PBE gives TiO2 (P3221) a volume of the unit cell of 181.5 Å³ and a number of atoms in the cell of 9.

r2SCAN gives MoMnSi (Pnma) a volume of the unit cell of 162.4 Å³ and a number of formula units Z of 4.

LAK gives La2Ni2GeP (P-6m2, hexagonal) a volume of the unit cell of 126.1 Å³ and a number of formula units Z of 1.

BEEF-vdW gives Ti2GaSi2 (C2/m, monoclinic) a volume of the unit cell of 151.7 Å³, a number of formula units Z of 2 and a volume per atom of 15.17 Å³.